Calculated properties

Q: What does DFT (r2SCAN) give for Pb2O3 (P21/c)?
A: The square root of the a-axis mean-square displacement of Pb at 298 K is 0.094 Å, the RMS atomic displacement (Pb, b axis, 298 K) is 0.085 Å, the Pb c-axis RMS displacement at 298 K is 0.092 Å, the square root of the a-axis mean-square displacement of O at 298 K is 0.109 Å, the RMS atomic displacement (O, b axis, 298 K) is 0.100 Å and the O c-axis RMS displacement at 298 K is 0.108 Å.

Q: What does DFT (r2SCAN) give for CaMgIn4S8 (R3m)?
A: The formation energy from the elements is -1.09 eV/atom.

Q: What does r2SCAN+rVV10 with HSE06 band edges give for a N-for-Se substitution (N(Se)) in tungsten molybdenum selenide WMoSe4 (Cmm2) (4e site (0, 0.38, 0.83))?
A: The acceptor ionization energy (1-/0) is 0.33 eV and the (1-/0) acceptor level below the conduction band is 1.17 eV.

Q: What does PET-OMAD-S (machine-learned potential) give for Cu4C4N4Se3S (Cm)?
A: The formation energy from the elements is 0.25 eV/atom.